Calculated properties

crystal	symmetry	theory	remark	result
Fe2CoPt6Ni3	C2/m	r2SCAN+rVV10	another spin order may be lower	total magnetic moment 14.05 μB/formula unit
PbFCl-type CaIF	-	HSE06+D3	-	magnetic moment per formula unit 0.00 μB
Cs2Y2NpS6	C2/m	r2SCAN+rVV10	-	total magnetic moment 0.00 μB per formula unit
CuSe	Pmmn	r2SCAN+rVV10	-	net magnetic moment 0.00 μB/formula unit
BaMoO3	P4/mmm	r2SCAN+U	-	magnetic moment 0.00 μB/formula unit
B2 TiRu	-	DFT (r2SCAN)	-	net magnetic moment 0.00 μB/formula unit
YCdScO4	Pnma	DFT (r2SCAN)	-	total spin moment per formula unit 0.00 μB
NaMn2F7	Cmmm	PBE+U	-	net moment 0.00 μB/formula unit
CsGdS2	R-3m	r2SCAN+rVV10	-	net magnetic moment 0.00 μB per formula unit
SrHf2TaN5	Cm	DFT-PBEsol	-	total magnetic moment 0.00 μB per formula unit
Rb2MnI5Br	I4mm	HSE03	another spin order may be lower	total spin moment 3.02 μB per formula unit
AgTaCl7	P-1	DFT (r2SCAN)	-	total spin moment 0.00 μB per formula unit
Bi2Fe4O9	Pbam	DFT (r2SCAN)	-	net moment m per formula unit 0.00 Bohr magnetons
VNiCd	Amm2	DFT-PBE	-	net magnetic moment 0.00 μB/formula unit
KCoC4O4	R3	r2SCAN+rVV10	-	total spin moment per formula unit 0.00 μB
Na2Pt2Ge	Immm	DFT (r2SCAN)	-	total magnetic moment per formula unit 0.00 μB
NaPb12WS14	R-3	r2SCAN+rVV10	the magnetic order is undecided	total magnetic moment per formula unit 3.00 μB
La2Fe2P2N	C2/m	DFT (r2SCAN)	-	total magnetic moment per formula unit 0.00 μB
spinel CuInSnS4	Imma	DFT (r2SCAN)	-	magnetic moment per formula unit 0.00 μB
Ba4Ni3V(P2O7)4	P1	r2SCAN+U	the magnetic order is undecided	total magnetic moment 5.00 μB/formula unit
CrFeCo3Cu3	P-4m2	DFT-PBEsol	another spin order may be lower	net magnetic moment 6.45 μB per formula unit
LiMg2In2	R-3m	r2SCAN+rVV10	-	net moment per formula unit 0.00 μB
BiSiS3	R-3	optB86b-vdW	-	net magnetic moment 0.00 μB per formula unit
germanium diarsenide (GeAs2)	Pbam	HSE06+D3	-	net magnetic moment 0.00 μB/formula unit